SrSnO2 (Pca2_1) by r²SCAN → total moment μ_tot 0.00 μB per formula unit
La2TiO5 (C2/m) by r²SCAN → magnetic moment 0.00 μB/formula unit